Formula	Space group	Case	Theory	Maximum first-shell bond length around titanium [Å]	Mean transverse strain ε_trans [%]
Ti3Se4	C2/m	+1.5% uniaxial strain along [001]	PBEsol	2.744	-0.527